Computed values

## Cu2ZnGeS4 [Ama2], +1.5% biaxial strain in the (100) plane
r2SCAN results
longest distance from S to its first shell of neighbours: 2.521 Å
strain normal to the (100) plane: -1.561 %